First-principles data

## cubic hafnium platinum silicide HfPtSi (space group #216)
PBEsol results
unit cell volume (12 atoms): 219.9 Å³
volume per atom: 18.33 Å³

## monoclinic MgH4O2Br2 (space group #12)
PBEsol results
unit cell volume: 279.9 Å³
number of formula units Z: 2

## monoclinic Os-Ru-Pd compound OsRu2Pd4 (space group #12)
r2SCAN results
unit cell volume (Z = 2): 200.4 Å³

## orthorhombic calcium magnesium sulfide CaMgS2 (space group #63)
PBEsol results
unit cell volume (16 atoms): 348.5 Å³
volume per atom: 21.78 Å³

## rhombohedral Mg2AsI (space group #160)
PBEsol results
unit cell volume (hexagonal axes, 12 atoms): 310.3 Å³
volume per atom: 25.86 Å³

## hexagonal La-Zn-Pb compound La5ZnPb3 (space group #193)
r2SCAN results
unit cell volume (Z = 2): 582.5 Å³

## defect chalcopyrite CdAl2S4 (space group I-4)
revPBE results
unit cell volume: 335.9 Å³
number of formula units Z: 2
volume per atom: 23.99 Å³

## monoclinic C2Br4S2 (space group #14)
r2SCAN+D3(BJ) results
unit cell volume (Z = 2): 404.3 Å³
volume per atom: 25.27 Å³

## tetragonal barium tin lead oxide Ba2SnPbO6 (space group #87)
SevenNet-l3i5 (machine-learned potential) results
unit cell volume: 312.2 Å³
number of atoms in the cell: 20
volume per atom: 15.61 Å³

## BaAg4PSb (space group R3m)
PET-MAD-S 1.6 (machine-learned potential) results
unit cell volume (hexagonal axes): 484.4 Å³
number of formula units Z: 3

## BeCd3S4 (space group P-43m)
TPSSh results
unit cell volume (8 atoms): 179.6 Å³

## monoclinic mercury zinc telluride HgZn5Te6 (space group #8)
PBEsol results
unit cell volume (24 atoms): 694.4 Å³

## orthorhombic yttrium oxide Y2O3 (space group #60)
SevenNet-0 (machine-learned potential) results
unit cell volume: 289.7 Å³
number of atoms in the cell: 20
volume per atom: 14.48 Å³

## monoclinic copper mercury indium sulfide CuHg2InS4 (space group #8)
r2SCAN results
unit cell volume: 376.3 Å³
number of formula units Z: 2

## tetragonal lithium aluminum sulfide LiAlS2 (space group #92)
PBE results
unit cell volume: 334.7 Å³
number of formula units Z: 4

## tetragonal hafnium zirconium carbide HfZrC2 (space group #129)
PBEsol results
unit cell volume: 99.77 Å³
number of formula units Z: 2

## orthorhombic Dy-Fe-Al compound DyFeAl4 (space group #51)
r2SCAN results
unit cell volume: 204.6 Å³
number of atoms in the cell: 12
volume per atom: 17.05 Å³

## tetragonal Mo-Pt-Zn compound MoPt3Zn2 (space group #123)
HSEsol results
unit cell volume (6 atoms): 84.88 Å³
volume per atom: 14.15 Å³

## rhombohedral indium iridium sulfide InIrS3 (space group #160)
optB86b-vdW results
unit cell volume (hexagonal axes): 315.0 Å³
number of formula units Z: 3
volume per atom: 21.00 Å³

## monoclinic hafnium zirconium titanium oxide Hf2ZrTiO8 (space group #3)
PBEsol results
unit cell volume: 159.2 Å³
number of formula units Z: 1

## SnS2 (space group Fd-3m)
PBEsol results
unit cell volume (Z = 16): 1106 Å³

## rhombohedral NiSn(OH)6 (space group #146)
r2SCAN+U+rVV10 results
unit cell volume (hexagonal axes, Z = 3): 339.4 Å³

## tetragonal hafnium titanium silicide Hf5TiSi4 (space group #83)
PET-MAD-S 1.6 (machine-learned potential) results
unit cell volume: 175.2 Å³
number of formula units Z: 1
volume per atom: 17.52 Å³

## tetragonal Hf-Co-Zn compound HfCo3Zn2 (space group #123)
PBEsol results
unit cell volume (Z = 1): 75.24 Å³